First-principles data

| Compound | Symmetry | Case | Theory | Remark | Calculated band gap [eV] | experimental value |
|---|---|---|---|---|---|---|
| GaAlSb2 | I-42d, no. 122 | - | HSE06 with spin-orbit coupling | - | 1.19 | - |
| ScZr4In | Cmmm, no. 65 | - | HSE | - | 0.00 | - |
| BaLa2SnO6 | P4/mmm | - | LDA | - | 0.00 | - |
| Cu4Be | I4/mmm, no. 139 | - | r²SCAN | - | 0.00 | - |
| In6O3N2 | C2/m | - | HSE | - | 0.00 | - |
| FeNiPt2 | Cmmm, no. 65 | - | HSE | - | 0.00 | - |
| PtGe2 | Fm-3m | - | HSE12s | - | 0.00 | PtGe2 (Pnnm): band gap = 0 eV (metallic, no gap) |
| C14H14Cl2N2O4Pt | C2/c | - | r²SCAN+rVV10 | - | 2.29 | - |
| Li4HfRuO6 | C2, no. 5 | - | HSE | - | 1.76 | - |
| Y3Cu4Sn4 | Immm, no. 71 | - | r²SCAN | - | 0.00 | - |
| zinc-blende CdTe | F-43m | - | DD-RSH-CAM with spin-orbit coupling | - | 1.67 | band gap = 1.44 eV (β, 300 K) |
| VCr3Se3S3 | P1, no. 1 | - | PBEsol+DMFT | not the ground state | 0.31 | - |
| MgTl2SiSe4 | I-42m, no. 121 | - | SCAN+rVV10 | - | 0.83 | - |
| C8H10Br2CdN6O2 | P-1, no. 2 | - | HSE | - | 4.53 | - |
| CrMoCN | P3m1, no. 156 | (11-20)-oriented surface, 5.6 Å thick layer | LDA | - | 0.00 | - |
| TiW5 | C2/m, no. 12 | - | HSE12s | - | 0.00 | - |
| SnAs2Se4 | R-3m, no. 166 | - | HSE | - | 0.57 | - |
| NbHfB2 | Amm2, no. 38 | using the NbWB2 cell parameters | HSE | - | 0.00 | - |
| Al2In2PAsSb2 | Cm, no. 8 | [100] axis strained uniaxially by -1.5% | HSE | - | 0.45 | - |
| In2PSb | I-42d | - | PBE0+SOC | - | 1.20 | - |
| Cs2Pu(PO4)2 | P-3m1, no. 164 | - | r²SCAN | - | 1.51 | - |
| In2GaAlP4 | R3m, no. 160 | - | WC | - | 0.96 | Al0.25Ga0.25In0.5P (alloy, F-43m): band gap = 2.25 eV (disordered alloy, at direct-indirect crossover composition) |
| tetragonal cesium superoxide | I4/mmm, no. 139 | - | optB88-vdW | - | 0.00 | - |
| SrSnO2 | Pmmn, no. 59 | - | DD-r²SCANH | - | 2.43 | - |
| Sc2TeSe | P1, no. 1 | - | HSE | - | 0.00 | - |
| InGaI2 | R-3m | - | HSE | - | 1.57 | - |
| tungsten dioxide | I4/m, no. 87 | - | HSE | - | 1.42 | - |
| rocksalt sodium chloride | - | (110) biaxial strain, ε = +0.8% | HSE | - | 6.48 | unstrained NaCl (NaCl structure, Fm-3m): band gap = 8.6 eV |
| Ag6Cd3Sb4Se9S3 | P1, no. 1 | - | HSE | - | 1.54 | - |
| Y3AgIn3 | C2/m | - | r²SCAN | - | 0.00 | - |
| C8H20Cu2I2N4S4 | P-1, no. 2 | - | DD-RSH-CAM | - | 4.80 | - |
| Pb5Se3Te2 | Immm, no. 71 | - | r²SCAN | - | 0.65 | - |